Q: What does DFT-r2SCAN give for the (1 0 3) surface plane of tetragonal Sr₆CaBi₂F₁₀ in I4/mmm, no. 139?
A: The electron work function is 2.25 eV.

Task: estimate the DFT-r2SCAN result for the (0001) surface plane of rhombohedral Sr₂CaAg₂Al₇ in R3̄m, no. 166 (terminated by a half-occupied layer of Al, with Sr beneath).
Answer: electron work function 2.48 eV

Task: estimate the DFT-r2SCAN result for the (111) surface of EuB6 in Pm-3m (ending in 3 B over Eu).
Answer: electron work function 4.41 eV
In experiments on EuB6 (Pm-3m), the work function is 4.89 eV (298 K).

Task: estimate the DFT-r2SCAN result for the (1 0 0) surface plane of half-Heusler MnIrSb (Ir-terminated, with MnSb beneath).
Answer: electron work function 4.54 eV

Q: What does vdW-DF-C09 give for a (100) film of Pt2Pd2Sn (about 9 Å thick ({100} on the underlying tetragonal axes))?
A: The electron work function is 4.82 eV.

Task: estimate the DFT (LDA) result for the (2 0 1) surface plane of orthorhombic LaPd₃Pt₂ in Cmmm, no. 65.
Answer: electron work function 4.76 eV

Task: estimate the DFT-r2SCAN result for the (0 0 1) surface plane of orthorhombic Ni₅Si in Cmmm, no. 65 (terminated by 3 Ni, with Ni₂Si beneath).
Answer: electron work function 4.82 eV

Q: What does DFT-r2SCAN give for the (101̄7) surface plane of rhombohedral Cu₆Ge in R3̄m, no. 166?
A: The electron work function is 4.79 eV.

Task: estimate the DFT-r2SCAN result for the (20-1) surface of Sr2Pd2Sb in C2/c.
Answer: electron work function 3.11 eV

Task: estimate the r2SCAN+rVV10 result for a thin film exposing the (010) face of titanium monosilicide (TiSi) (around 8 angstroms thick, outermost titanium swapped out for niobium).
Answer: electron work function 3.84 eV

Q: What does DFT-r2SCAN give for the (101̄1) surface plane of hexagonal PuNi₅ in P6/mmm, no. 191 (Ni-terminated, with Ni and Ni beneath)?
A: The electron work function is 4.29 eV.

Task: estimate the DFT-r2SCAN result for the (100) surface of EuRhGe3 in I4mm (ending in EuRhGe3 over EuRhGe3).
Answer: electron work function 4.02 eV

Task: estimate the DFT-r2SCAN result for the (0 3 1) surface plane of orthorhombic FeNi₂ in Immm, no. 71.
Answer: electron work function 4.94 eV

Task: estimate the DFT-r2SCAN result for the (0001) surface plane of hexagonal BaPt₃Au₂ in P6/mmm, no. 191 (terminated by 3 Pt, with BaAu₂ beneath).
Answer: electron work function 5.67 eV

Task: estimate the DFT-r2SCAN result for the (0 0 1) surface plane of tetragonal Tb₂CoGa₈ in P4/mmm, no. 123 (TbGa-terminated, with 2 Ga beneath).
Answer: electron work function 3.52 eV

Q: What does DFT-r2SCAN give for the (001) surface of IrVO5 in C2/c (ending in half a plane of O over O and VO)?
A: The electron work function is 8.18 eV.

Q: What does DFT-r2SCAN give for the (1 0 0) surface plane of tetragonal Ti₄NiPd in P4/mmm, no. 123 (terminated by a half-occupied layer of Ti₂Pd, with Ti₂Ni beneath)?
A: The electron work function is 3.35 eV.

Q: What does DFT-r2SCAN give for the (0 0 1) surface plane of monoclinic Y₄Fe₃B₆ in C2/m, no. 12 (terminated by a half-occupied layer of Fe, with 2 Y beneath)?
A: The electron work function is 3.54 eV.

Q: What does DFT-r2SCAN give for the (1 1 1) surface plane of cubic Ca₂Tm₆CP₆ in Fm3̄m, no. 225?
A: The electron work function is 4.23 eV.

Task: estimate the DFT-r2SCAN result for the (1 1 2̄) surface plane of monoclinic MgNiAl₃ in P2₁/m, no. 11 (spin-paired calculation).
Answer: electron work function 4.15 eV

Q: What does DFT-r2SCAN give for the (0 0 1) surface plane of monoclinic In₃AlN₄ in Cm, no. 8 (terminated by a half-occupied layer of In, with N beneath)?
A: The electron work function is 4.24 eV.

Q: What does DFT (LDA) give for a thin film exposing the (001) face of WCr₂ (around 13 angstroms thick, outermost chromium swapped out for manganese)?
A: The electron work function is 4.35 eV.

Q: What does PBEsol+SOC give for the (1 0 0) surface plane of ThCr2Si2-type NpFe₂Ge₂ (4.0 Å slab) (remark: doubtful)?
A: The electron work function is 4.39 eV.

Q: What does DFT-r2SCAN give for the (0 1 1) surface plane of orthorhombic Hf₃TiN₂ in Amm2, no. 38 (Hf-terminated, with N beneath)?
A: The electron work function is 3.90 eV.